{"formula": "κ-gallium sesquioxide", "sg": "Pna2₁", "xc": "r²SCAN", "highest polar LO phonon frequency [1/cm]": 778}
{"formula": "I3 Na1 O8", "sg": "P4̄", "xc": "r²SCAN", "highest polar LO phonon frequency [1/cm]": 833}
{"formula": "Cl6 Cs2 Hg1 Pd1", "sg": "I4/mmm", "xc": "r2SCAN and r2SCAN+rVV10", "highest polar LO phonon frequency [1/cm]": 339}
{"formula": "Al1 Mo1 O6 Sc2", "sg": "R3", "xc": "r2SCAN+U and HSE06", "highest polar LO phonon frequency [1/cm]": 749}